PET-OMAD-S (machine-learned potential) predicts that orthorhombic BaLiP (space group #63) has a volume of the conventional unit cell (12 atoms) of 297.5 Å³. r²SCAN predicts that YCo2Ge2 (space group I4/mmm) has a volume of the conventional unit cell (Z = 2) of 155.2 Å³. r²SCAN predicts that tetragonal Pd6PaLi (space group #123) has a volume of the conventional unit cell of 127.8 Å³ and a number of formula units Z of 1. r²SCAN+rVV10 predicts that orthorhombic Al2ZnSiN4 (space group #31) has a volume of the conventional unit cell of 164.8 Å³ and a number of atoms in the cell of 16. r²SCAN gives monoclinic Zn3V2Y4C3 (space group #15) a volume of the conventional unit cell (48 atoms) of 817.0 Å³ and a volume per atom of 17.02 Å³. PET-OMat-S (machine-learned potential) gives cubic perovskite TaAgO3 a volume of the conventional unit cell of 63.87 Å³, a number of formula units Z of 1 and a volume per atom of 12.77 Å³. r²SCAN+rVV10 predicts that trigonal In4Cs2O7 (space group #162) has a volume of the conventional unit cell (Z = 1) of 209.6 Å³. PBE predicts that rhombohedral Al2NP (space group #160) has a volume of the conventional unit cell (hexagonal axes) of 183.4 Å³, a number of formula units Z of 3 and a volume per atom of 15.28 Å³. PET-MAD-S 1.6+D3(BJ) (machine-learned potential) predicts that 2H-ZnS has a volume of the conventional unit cell of 77.19 Å³ and a number of atoms in the cell of 4. PET-OMAD-S (machine-learned potential) gives tetragonal HgTi2N2 (space group #99) a volume of the conventional unit cell of 79.36 Å³, a number of atoms in the cell of 5 and a volume per atom of 15.87 Å³. MACE-MPA-0 (machine-learned potential) gives MgBeZn2Se4 (space group Ama2) a volume of the conventional unit cell (Z = 4) of 731.1 Å³ and a volume per atom of 22.85 Å³. OFR2 predicts that L10 NiPt (space group P4/mmm) has a volume of the conventional unit cell (2 atoms) of 25.82 Å³. SCAN+rVV10 predicts that tetragonal Ni2P (space group #140) has a volume of the conventional unit cell (12 atoms) of 135.0 Å³. HSE06 gives Ga3Sn2 (space group R-3m) a volume of the conventional unit cell (hexagonal axes) of 342.8 Å³ and a number of atoms in the cell of 15. r²SCAN+rVV10 predicts that orthorhombic GaBe2HgCuTe5 (space group #20) has a volume of the conventional unit cell of 1060 Å³ and a number of formula units Z of 4. r²SCAN+rVV10 predicts that monoclinic KAsS2 (space group #9) has a volume of the conventional unit cell of 872.3 Å³ and a number of formula units Z of 8. HISS gives tetragonal CoLaAs (space group #109) a volume of the conventional unit cell (Z = 4) of 261.3 Å³. PBEsol gives orthorhombic RhZr (space group #65) a volume of the conventional unit cell of 137.5 Å³ and a number of atoms in the cell of 8. r²SCAN gives rhombohedral Zr3La4O12 (space group #148) a volume of the conventional unit cell (hexagonal axes, 57 atoms) of 787.2 Å³. LDA gives monoclinic Mo2W2Ta2As5P (space group #8) a volume of the conventional unit cell of 379.5 Å³ and a number of atoms in the cell of 24. PBE predicts that trigonal WNbCN (space group #156) has a volume of the conventional unit cell of 42.99 Å³ and a number of atoms in the cell of 4. CHGNet 0.3.0 (machine-learned potential) gives calcite-type VBO3 (space group #167) a volume of the conventional unit cell (hexagonal axes) of 282.1 Å³ and a number of atoms in the cell of 30. r²SCAN+U predicts that rhombohedral MnCoO3 (space group #161) has a volume of the conventional unit cell (hexagonal axes, Z = 6) of 287.1 Å³. r²SCAN gives cubic IrMoTaTi (space group #216) a volume of the conventional unit cell of 250.8 Å³, a number of formula units Z of 4 and a volume per atom of 15.67 Å³.